formula  symmetry  theory  result
ordered Ti0.25Zr0.75N  P4/mmm  WC  computed bandgap energy 0.00 eV
Nb6B2C  P-31m  r²SCAN  ρ_calc 7.43 g/cm³; E_compound − E_competing phases 217 meV atom⁻¹; cohesive energy (E_coh) 6.89 eV/atom; density of states at the Fermi energy 0.65 per eV per atom